Crystal, Symmetry, Theory, Result
NaMo6Se8, R-3, DFT (PBEsol), "volume of the unit cell (hexagonal axes, Z = 3) 911.0 Å³"
B1 carborundum, -, DFT (PBE), volume of the unit cell (8 atoms) 66.73 Å³; volume per atom 8.341 Å³